First-principles data

CsNaMoCl$_{6}$ in #149, +1.2% (0001) biaxial strain
functional: MACE-MPA-0 (machine-learned potential)
lowest optical-branch frequency at the BZ center (negative for an imaginary mode): 21.53 1/cm

B4 Rh4 Tm1 in P4₂/nmc, No. 137
functional: r2SCAN meta-GGA
hyperbolic spectral bandwidth Δ(ħω): 0.00 eV
mean interband ε″ (800–2500 nm): 31